Formula & Symmetry & Case & Method & Remark & Result \\
\hline
Mg3Co4Al8 & No. 225 & - & r²SCAN & - & magnetic moment per atom 0.01 Bohr magnetons per atom \\
Sc4GeSe3 & No. 65 & - & r²SCAN & - & mean interband ε″ (800–2500 nm) 5.9 \\
Cs2Ce2Te5 & No. 64 & - & time-dependent r²SCAN & - & energy of the dominant peak in the electron energy-loss spectrum from time-dependent DFT 16.7 eV \\
YAuAs2 & Cmce & - & r²SCAN & - & real permittivity ε′ at 633 nm 9.4; imaginary dielectric function ε2(633 nm) 23 \\
BaZnIn & Pnma & - & r²SCAN & - & bulk modulus 30 GPa \\
InSbSe3 & No. 36 & - & r²SCAN+rVV10 shifted to the HSE06 gap & - & calculated energy difference ΔE (absorption onset minus band gap) 0.77 eV; photon energy at which the direct absorption coefficient reaches 10 μm⁻¹ 1.76 eV; absorption coefficient at 589 nm from direct transitions 24 per μm; theoretical maximum power conversion efficiency of a 0.5 μm thick solar cell from direct absorption 11.0 % \\
Na2TiV2Se6 & No. 2 & - & r²SCAN & - & Ti 3d orbital occupancy per atom 2.6; occupied Ti 3d band center relative to the valence band maximum -2.98 eV; V 3d orbital occupancy per atom 3.7; occupied V 3d band center relative to the valence band maximum -1.80 eV; Se 4p orbital occupancy per atom 4.7; occupied Se 4p band center relative to the valence band maximum -3.00 eV \\
Rh2CuSi & No. 123 & - & r²SCAN & - & ⟨V_Bader⟩(Rh) 15.4 Å3; ⟨V_Bader⟩(Cu) 11.0 Å3; ⟨V_Bader⟩(Si) 8.6 Å3 \\
Ba2AgInO4 & No. 123 & - & r²SCAN & - & shear modulus 27.5 GPa; modulus of elasticity 74.7 GPa; Poisson's ratio ν 0.36; density ρ 6.27 g cm⁻³; bulk modulus −V(∂P/∂V) 88.3 GPa; AU 4.9 \\
ZnGeO3 & R32 & - & r²SCAN & doubtful & lattice contribution to the c-axis thermal conductivity at 300 K 9.689 W/(m·K) \\
SrSn3Se4 & No. 166 & (01-15) slab & r²SCAN+rVV10 & - & surface energy σ 0.35 J m-2 \\
Rb4K2BiSb & No. 187 & - & r²SCAN+rVV10 & - & atomic volume 46.7 A^3/atom \\